Simulation summary

When HfVSb (I4/mmm, tetragonal) is calculated with MS0, the density of states within about 0.2 eV of the Fermi level is 0.504 states/eV per atom.
When LaPtAlGe2 (I4mm, tetragonal) is calculated with r²SCAN, the volume is 20 Å³/atom.
When NH4Cl (P-43m) is calculated with vdW-DF-cx, the isotropic shear modulus is 15.2 GPa, the isotropic Young's modulus is 38.0 GPa, the isotropic Poisson's ratio is 0.253, the elastic constant C11 is 46.4 GPa, the elastic constant C12 is 15.3 GPa and the elastic constant C13 is 15.3 GPa.
We ran r²SCAN on CaLa (P-3m1, trigonal) and found that its magnetisation is 0.020 T and its spin polarisation at Fermi level is -13 %.
We ran r²SCAN on EuMn2As2 (P-3m1, trigonal) and found that its elastic constant (C11) is 112 GPa, its elastic constant (C12) is 34.2 GPa, its elastic constant (C13) is 28.2 GPa, its elastic constant (C33) is 105 GPa, its elastic constant (C44) is 45.6 GPa and its elastic constant (C14) is 9.8 GPa.
We ran HSE06+D3(BJ) on a neutral sulfur vacancy (V_S) (next to 1 Ta and 2 Zr) in Zr3TaS8 (R-3m, rhombohedral) (24-site supercell) and found that its density of states within about 0.4 eV of the Fermi level is 0.280 states/eV per atom.
We ran r2SCAN+rVV10 on KAg2AcI6 (R-3, rhombohedral) and found that its mean Bader basin volume (K) is 22.0 Å³, its mean Bader basin volume (Ag) is 28.8 Å³, its mean Bader basin volume (Ac) is 27.1 Å³ and its mean Bader basin volume (I) is 55.4 Å³.
We ran PET-OMAD-S (machine-learned potential) on AgPt (P4/mmm, tetragonal) ((3,3) superlattice) and found that its volume is 16 Å³/atom.